According to r2SCAN meta-GGA, monoclinic NaCa2LaS4 (P2/m) has a hole mass 11° off [101] of 0.76 m0, a hole mass 10° off [10−1] of 2.0 m0 and a hole effective mass along [010] of 2.5 m0.